DFT results

1. Mg2HgZnSeS3 (Cm): PBEsol conventional cell volume 369.7 Å³, number of formula units Z 2, volume per atom 23.11 Å³